DFT results

Within r²SCAN+rVV10, tetragonal C10H6Cl6CoN2 (P-4b2) is found to have an energy above hull of 232 meV/atom, a cohesive energy of 4.74 eV/atom and a density of 2.13 g/cm³.

The (0001) facet of rhombohedral Mg(OTf)2 (R-3) was studied in band alignment in G0W0 (on r²SCAN's bands), where its surface ionisation energy by G0W0 at the most stable face equals 10.68 eV and its surface electron affinity by G0W0 at the most stable face equals -0.59 eV.

Within r²SCAN with hybrid band edges, amorphous Hf0.7Si0.3O2 on monolayer MoTe2 (remark: a learned potential made the glass; this method failed its lab check) is found to have an electron barrier of 1.743 eV and a hole barrier of 3.784 eV.

rhombohedral ordered MgS0.2Se0.8 (R3m) was studied in PBEsol (remark: without LO-TO splitting), where its highest zone-center phonon frequency equals 368 cm⁻¹.

Within HSE06+SOC, monoclinic Cu2CdSiTe2S2 (C2) is found to have a undoped conductivity over relaxation time (best conducting, 900 K) of 0.00029 ×10¹⁸ per Ω m s, a undoped conductivity over relaxation time (second, 900 K) of 0.00029 ×10¹⁸ per Ω m s and a undoped conductivity over relaxation time (third, 900 K) of 0.00021 ×10¹⁸ per Ω m s.

Within r²SCAN+rVV10, non-crystalline Si0.59Al0.41OxNy (N/(N+O) = 0.22) (remark: a learned potential made the glass) is found to have a density of 2.757 g/cm³, a Young's modulus of 125.718 GPa, a mean coordination of the cations of 4.148, a mean bond length of 1.732 Å and a formation energy of -2.567 eV/atom.

Within r²SCAN+rVV10, monoclinic Cs2Mg3SnAs4 (Cm) is found to have an elastic constant (C44) of 16.3 GPa, an elastic constant (C55) of 20.0 GPa, an elastic constant (C66) of 26.2 GPa, an elastic constant (C15) of 2.8 GPa, an elastic constant (C25) of -8.5 GPa and an elastic constant (C35) of -1.0 GPa.

Within r²SCAN, ScCo4P2 (P42/mnm) is found to have an electrons per atom (filled shells, Sc 3d) of 2.0, a band centre from the Fermi level (filled shells, Sc 3d) of -2.83 eV, an electrons per atom (filled shells, Co 3d) of 7.9, a band centre from the Fermi level (filled shells, Co 3d) of -2.24 eV, an electrons per atom (filled shells, P 3p) of 3.8 and a band centre from the Fermi level (filled shells, P 3p) of -5.32 eV.